Computed values

[LAK] Na2SeI4 [I4/mmm, No. 139]: average volume per atom = 38.5 Å3/atom
[r2SCAN+U] Rb2SrNp2O7 [I4/mmm, No. 139]: total magnetic moment per atom = 0.00 μB/atom
[r²SCAN] AgCuF4 [P21/c, No. 14]: C11 = 104 GPa, C12 = 61.1 GPa, C13 = 50.7 GPa, C22 = 75.8 GPa, C23 = 33.4 GPa, C33 = 92.6 GPa
[r2SCAN-L] L12 Ni3Ge: DOS near EF (about ±0.2 eV) = 0.617 states/eV per atom, mean carrier speed at the Fermi energy = 1.432 10⁵ m/s
[r²SCAN] Zr2TiNiPd3As4 [Pm, No. 6]: NN Ni–As separation = 2.40 Å, NN Pd–As separation = 2.46 Å, NN Ti–As separation = 2.52 Å, NN Zr–As separation = 2.71 Å
[r2SCAN+rVV10 shifted to the HSE06 gap] RbKMoS4 [P21/m, No. 11]: static refractive index n(0) = 2.33, optical dielectric constant = 5.43, real refractive index (589 nm) = 2.65, birefringence in the long-wavelength limit = 0.079, birefringence at a wavelength of 589 nm = 0.180, photon energy at which the direct absorption coefficient reaches 1 μm⁻¹ = 2.43 eV
[r²SCAN] Rh2Sn6Ge [P63/mmc, No. 194]: theoretical density = 7.76 g/cm³, decomposition energy ΔEd (compound minus competing phases) = 128 meV per atom, energy of cohesion = 3.96 eV atom⁻¹, N(EF) = 0.46 per eV per atom
[r²SCAN] LaSc4 [I4/m, No. 87]: G = 17.4 GPa, Young's modulus (Y) = 46.2 GPa, Poisson's ratio = 0.33, theoretical density = 3.91 g/cm³, bulk modulus (K) = 45.1 GPa, A^U = 14